First-principles data

Crystal	Space group	Theory	Remark	Result
MoTaTe₄	Pmma, no. 51	r2SCAN+D4	-	magnetic moment per formula unit 0.00 μB
Fe₃MnSi₈	P4/mmm, no. 123	r²SCAN	the magnetic order is undecided	total spin moment per formula unit 1.20 μB